DFT-PBE predicts that Cr₃Ru₃SiP₂ (space group #189) has a formation energy of -0.42 eV per atom.
DFT (LDA) predicts that Ta3InC (space group Pm-3m) has a formation energy of -0.07 eV per atom.
r²SCAN+rVV10 predicts that BeNiO₃ (space group #160) has a formation energy of -1.70 eV per atom.
DFT (r2SCAN) predicts that TlSb(AsO₄)₂ (space group #147) has a formation energy of -1.33 eV per atom.